Calculated properties

DFT-r2SCAN run on KNaBe2H6 (I4/mmm, no. 139) finished: calculated lowest direct bandgap = 3.76 eV
r2SCAN+rVV10 run on K2CrBr4 (P4/mmm, no. 123) finished: V/N = 33.4 Å3/atom